Ca6AsP2N in #14 was studied in r2SCAN meta-GGA, where its energy above the ground-state hull equals 94 meV atom⁻¹, its cohesive energy Ec equals 3.91 eV/atom and its density equals 2.63 g/cm³. Within r2SCAN+rVV10, Hg(PF6)Br in #1 is found to have an energy above the ground-state hull of 0.0 meV atom⁻¹, a cohesive energy Ec of 3.50 eV/atom, a density of 5.12 g/cm³ and a formation enthalpy with spin-orbit coupling of -2.266 eV/atom. Within r2SCAN meta-GGA, Sr4Nb2O9 in #15 is found to have an energy above the ground-state hull of 8 meV atom⁻¹, a cohesive energy Ec of 6.22 eV/atom and a density of 5.26 g/cm³. In the lab, BiTaO4 (phase not stated) shows a density of 9.149 g/cm³ (from XRD lattice parameters). BiTaO4 in #88 was studied in r2SCAN meta-GGA, where its energy above the ground-state hull equals 66 meV atom⁻¹, its cohesive energy Ec equals 5.96 eV/atom, its density equals 9.40 g/cm³ and its formation enthalpy with spin-orbit coupling equals -2.264 eV/atom. Within r2SCAN+rVV10, TlIn5Cl6 in #12 is found to have an energy above the ground-state hull of 81 meV atom⁻¹, a cohesive energy Ec of 2.93 eV/atom, a density of 4.56 g/cm³ and a formation enthalpy with spin-orbit coupling of -0.950 eV/atom. GdHSe in P-6m2 was studied in r2SCAN meta-GGA, where its energy above the ground-state hull equals 0.0 meV atom⁻¹, its cohesive energy Ec equals 4.60 eV/atom and its density equals 7.63 g/cm³. C6H12N6O8Pt in #14 was studied in r2SCAN+rVV10, where its energy above the ground-state hull equals 94 meV atom⁻¹, its cohesive energy Ec equals 4.67 eV/atom, its density equals 2.75 g/cm³ and its formation enthalpy with spin-orbit coupling equals -0.665 eV/atom. Within r2SCAN+rVV10, NaAgPuSe3 in #63 is found to have an energy above the ground-state hull of 35 meV atom⁻¹, a cohesive energy Ec of 3.87 eV/atom, a density of 6.78 g/cm³ and a formation enthalpy with spin-orbit coupling of -1.189 eV/atom. Within r2SCAN meta-GGA, Sr3PdIrO6 in #15 is found to have an energy above the ground-state hull of 7 meV atom⁻¹, a cohesive energy Ec of 5.15 eV/atom, a density of 6.99 g/cm³ and a formation enthalpy with spin-orbit coupling of -2.099 eV/atom. NaCd2GaF8 in #65 was studied in r2SCAN meta-GGA, where its energy above the ground-state hull equals 32 meV atom⁻¹, its cohesive energy Ec equals 3.80 eV/atom and its density equals 4.71 g/cm³. Within r2SCAN+rVV10, PbZnInBr5 in C2/c is found to have an energy above the ground-state hull of 58 meV atom⁻¹, a cohesive energy Ec of 2.76 eV/atom, a density of 4.75 g/cm³ and a formation enthalpy with spin-orbit coupling of -0.867 eV/atom. Experiment gives Ca2BN2H (Pnma) a density of 2.365 g/cm³ (orthorhombic, calculated from X-ray cell). Ca2BN2H in #62 was studied in r2SCAN meta-GGA, where its energy above the ground-state hull equals 0.0 meV atom⁻¹, its cohesive energy Ec equals 4.92 eV/atom and its density equals 2.39 g/cm³. Within r2SCAN meta-GGA, TlSbB2O6 in #9 is found to have an energy above the ground-state hull of 2 meV atom⁻¹, a cohesive energy Ec of 5.38 eV/atom, a density of 5.77 g/cm³ and a formation enthalpy with spin-orbit coupling of -1.954 eV/atom. In experiments on Tb2O3 (cubic, Ia-3), the density is 7.74 g/cm³ (theoretical density). hexagonal Tb2O3 was studied in r2SCAN meta-GGA (remark: 4f levels left out), where its energy above the ground-state hull equals 37 meV atom⁻¹ and its density equals 8.85 g/cm³. C7H13BF3N in #11 was studied in r2SCAN+rVV10, where its energy above the ground-state hull equals 90 meV atom⁻¹, its cohesive energy Ec equals 4.56 eV/atom and its density equals 1.56 g/cm³. Rb3NaAu2P2 in #6 was studied in r2SCAN+rVV10, where its energy above the ground-state hull equals 36 meV atom⁻¹, its cohesive energy Ec equals 2.81 eV/atom, its density equals 5.34 g/cm³ and its formation enthalpy with spin-orbit coupling equals -0.515 eV/atom.